| Compound | Functional | Remark | Result |
|---|---|---|---|
| amorphous C-B-N (26 at.% B and 26 at.% N, balance C, density 3.254 g/cm³) | r2SCAN+rVV10 | a learned potential made the glass; the glass is under strong stress | specific heat capacity in the harmonic approximation at 100 K 0.0676 J/(g K); specific heat capacity in the harmonic approximation at 150 K 0.189 J/(g K); specific heat capacity in the harmonic approximation at 200 K 0.350 J/(g K); specific heat capacity in the harmonic approximation at 250 K 0.526 J/(g K); specific heat capacity in the harmonic approximation at 300 K 0.700 J/(g K); specific heat capacity in the harmonic approximation at 400 K 1.01 J/(g K) |
| amorphous indium tin magnesium silicon oxide (In0.56Sn0.2Mg0.19Si0.05O1.53) | r2SCAN+rVV10 | a learned potential made the glass | specific heat capacity in the harmonic approximation at 100 K 0.172 J/(g K); specific heat capacity in the harmonic approximation at 150 K 0.257 J/(g K); specific heat capacity in the harmonic approximation at 200 K 0.324 J/(g K); specific heat capacity in the harmonic approximation at 250 K 0.373 J/(g K); specific heat capacity in the harmonic approximation at 300 K 0.408 J/(g K); specific heat capacity in the harmonic approximation at 400 K 0.453 J/(g K) |
| amorphous SiZrON (31.9 at.% Si, 3.5 at.% Zr, 51.6 at.% O and 12.9 at.% N) | r2SCAN+rVV10 | a learned potential made the glass | specific heat capacity in the harmonic approximation at 100 K 0.225 J/(g K); specific heat capacity in the harmonic approximation at 150 K 0.363 J/(g K); specific heat capacity in the harmonic approximation at 200 K 0.482 J/(g K); specific heat capacity in the harmonic approximation at 250 K 0.583 J/(g K); specific heat capacity in the harmonic approximation at 300 K 0.667 J/(g K); specific heat capacity in the harmonic approximation at 400 K 0.795 J/(g K) |
| amorphous Co81Sc12B7 | DFT (r2SCAN) | a learned potential made the glass | specific heat capacity in the harmonic approximation at 500 K 0.446 J/(g K); specific heat capacity in the harmonic approximation at 600 K 0.451 J/(g K) |
| amorphous Te-S-P-Ge (33 at.% S, 15 at.% P and 5 at.% Ge, balance Te) | r2SCAN+rVV10 | a learned potential made the glass; the alloy has partly unmixed | specific heat capacity in the harmonic approximation at 500 K 0.306 J/(g K); specific heat capacity in the harmonic approximation at 600 K 0.309 J/(g K) |
| amorphous Si89La11 oxynitride with 21% N | r2SCAN+rVV10 | a learned potential made the glass | specific heat capacity in the harmonic approximation at 500 K 0.806 J/(g K); specific heat capacity in the harmonic approximation at 600 K 0.858 J/(g K) |
| amorphous aluminum phosphorus silicon oxide (Al0.63P0.3Si0.07O1.835) | r2SCAN+rVV10 | a learned potential made the glass | specific heat capacity in the harmonic approximation at 500 K 0.983 J/(g K); specific heat capacity in the harmonic approximation at 600 K 1.04 J/(g K) |
| amorphous Se-As (22 at.% As, balance Se) | r2SCAN+rVV10 | a learned potential made the glass | specific heat capacity in the harmonic approximation at 100 K 0.228 J/(g K); specific heat capacity in the harmonic approximation at 150 K 0.268 J/(g K); specific heat capacity in the harmonic approximation at 200 K 0.288 J/(g K); specific heat capacity in the harmonic approximation at 250 K 0.298 J/(g K); specific heat capacity in the harmonic approximation at 300 K 0.304 J/(g K); specific heat capacity in the harmonic approximation at 400 K 0.311 J/(g K) |